Compound	Space group	System	Theory	Remark	Result
Zr2MnPd9	P4/mmm	-	r2SCAN + spin-orbit coupling	-	net spin magnetization 0.27 T
Ni2AuAg	Fm-3m	on the lattice of Ni2AuSn	LDA	-	minimum optical phonon frequency ω_min at the Γ point (imaginary modes negative) 126.6 1/cm
cubic InP (111)B grown on cubic AlSb (111)A, coincidence cell 4	-	-	r2SCAN+rVV10	-	interfacial work of separation 2.00 J m⁻²; shortest interfacial contact distance 2.37 Å; interfacial dipole shift 0.14 eV
Lu6Co30P19	P-6	-	r2SCAN	-	average Bader volume per Lu atom 12.4 Å3; average Bader volume per Co atom 10.3 Å3; average Bader volume per P atom 13.7 Å3
Ga1 Ir1 Pd1 Ti1	I-4m2	-	r2SCAN	-	ε_2 at 3 eV excluding the intraband (Drude) term 22; ε_2 at 5 eV excluding the intraband (Drude) term 11
Cu2 Mn1 S4 Si1	Pmn2₁	-	r2SCAN	-	maximum longitudinal piezoelectric strain coefficient 3.4 pC/N; largest e_33 over all crystal orientations 0.31 C/m2; maximum effective transverse piezoelectric coefficient e31,f 0.29 C/m2; d_h 0.3 pC/N; lowest principal piezoelectric d coefficient (E ∥ polar axis) -2.11 pC/N; maximum shear piezoelectric coefficient 4.7 pC/N
LuOsH5	Cmcm	-	r2SCAN	-	energy above the convex hull 0.0 meV/atom; E_coh per atom 3.90 eV/atom; crystal density 10.58 g/cm^3; formation energy with SOC -0.444 eV/atom
double perovskite Cs₂NaErCl₆	-	Na monovacancy	r2SCAN+rVV10 with HSE06 band edges	further charges may be stable	0–0 transition energy for electron capture starting from charge state 0 5.02 eV; structural relaxation energy after a defect of charge 0 captures an electron 1.82 eV; mean energy of the phonons coupled to electron capture by a center of charge 0 24 meV; lower bound on the Huang–Rhys factor S for electron capture in charge state 0 74.9; configuration-coordinate crossing-point barrier for electron capture by the 0 charge state 1.40 eV; vertical emission energy for radiative electron capture by the 0 state 3.20 eV
As1 Cu1 S2	Pnma	-	r2SCAN + spin-orbit coupling	The undoped crystal's own electrons and holes change the coefficient by 10 μV/K or more up to 10¹⁹ per cm³ at 600 K and up to 10²⁰ at 900 K, and the second set's often at heavier doping and lower temperature too. Those values, of which some even have their sign reversed, hang on the gap, and on giving electrons and holes the same relaxation time. r2SCAN usually makes a gap too narrow	intrinsic conductivity per unit relaxation time (σ/τ) at room temperature 0.00060 ×10¹⁸ per Ω m s; intrinsic conductivity per unit relaxation time (σ/τ) at T = 600 K 0.16 ×10¹⁸ per Ω m s; intrinsic conductivity per unit relaxation time (σ/τ) at T = 900 K 1.2 ×10¹⁸ per Ω m s
Ac2 Cs2 Se6 Zr1	C2/m	Se-site N, 4i site, fractional coordinates 0.23, 0, 0.31, growth regime where this defect forms most readily	r2SCAN+rVV10 with HSE06 band edges	-	formation energy at the VBM for charge state +2 1.96 eV; formation energy at the VBM for charge state +1 2.27 eV; formation energy at the VBM for charge state 0 2.73 eV; formation energy at the VBM for charge state -1 3.47 eV
EuPt2	Fd-3m	-	r2SCAN	-	ε_2 at 3 eV excluding the intraband (Drude) term 12; ε_2 at 5 eV excluding the intraband (Drude) term 5.8
manganoblödite (Na₂Mn(SO₄)₂·4H₂O)	-	-	r2SCAN+U	-	phonon cut-off frequency ν_max 3539 1/cm; frequency of the highest longitudinal optical (LO) mode at the Γ point 3539 1/cm; arithmetic mean of the phonon frequencies 842 1/cm; Debye characteristic temperature from the first moment of the phonon spectrum 1616 K; width of the largest phonon bandgap 1637 1/cm; phonon zero-point energy E_ZP 156.7 meV/atom
perovskite Ti₃AlC	-	-	r2SCAN	has imaginary modes	lowest phonon frequency ω_min (imaginary shown as negative) -35 1/cm; phonon cut-off frequency ν_max 692 1/cm
La2 P4 Pd1 Pt3	P-4m2	-	HSE06	-	calculated E_g^SOC 0.00 eV
monoclinic zirconium dioxide	-	Zr monovacancy adjacent to Zr-site Ge	r2SCAN	the host may rearrange around Ge_Zr–v_Zr(0); the host may rearrange around Ge_Zr–v_Zr(-2)	(0/2-) CTL above the VBM 1.11 eV
Ag1 Se2 Y1	P2₁2₁2₁	-	GW (G₀W₀@r2SCAN)	-	calculated min. direct gap 2.36 eV; renormalisation factor Z at the valence-band maximum 0.77; quasiparticle residue at the bottom of the conduction band 0.79; calculated E_g^SOC 2.36 eV; calculated direct band gap with SOC 2.36 eV